Computed values

Calculations on Na2SrP4O12 (space group C2) with HSE06 yield a total magnetic moment of 0.00 μB/formula unit.

With r2SCAN+rVV10, we obtain for PdW4Mo3S14 (space group R3) a total magnetic moment per formula unit of 0.00 μB.

Calculations on Li2MgMn3O8 (space group R-3m) with PBE+U (remark: other calculations of this phase find no net moment) yield a net magnetic moment of 9.00 μB per formula unit.

With r2SCAN, we obtain for Ba7Mg26P7 (space group P4/mmm) (remark: the magnetic order is undecided) a net magnetic moment of 2.60 μB/formula unit.